Calculated properties

According to DFT-HSE06, Sn5PbO8 in P-1 (remark: doubtful: it includes the strain energy of another functional's geometry) has an energy of mixing from Sn3O4 and Pb3O4 in the P21/c structure of 108.2 meV/atom.